Computed values

Compound; Symmetry; Functional; Formation energy from the elements [eV/atom]
LaAg5F8; I-4m2; HSEsol; -1.94